Calculated properties

potassium gallium fluoride (K₂GaF₅) in P4/mmm, #123 | optB88-vdW | volume of the conventional unit cell 137.2 Å³ | number of atoms in the cell 8 | volume per atom 17.15 Å³
strontium copper sulfide (SrCuS₂) in Cmcm, #63 | r2SCAN | volume of the conventional unit cell 369.2 Å³ | number of formula units Z 4
Zr4PtGa in P4/mcc | r2SCAN | volume of the conventional unit cell (Z = 2) 245.0 Å³
indium aluminum gallium sulfide (In₂AlGaS₄) in Cm, #8 | LDA | volume of the conventional unit cell (16 atoms) 357.4 Å³ | volume per atom 22.34 Å³